{"compound": "GdNi(SO4)(OH)3", "space_group": "Pnma", "method": "HSE06", "calculated band gap E_g [eV]": 5.64}
{"compound": "NiSe₂O₅", "space_group": "C2/c", "method": "r²SCAN+U+rVV10 shifted to the HSE06 gap", "n(0)": 2.02, "electronic dielectric constant": 4.09, "n(589 nm)": 2.08, "zero-frequency electronic birefringence Δn(0)": 0.077, "optical birefringence at 589 nm": 0.085, "V_d": 25}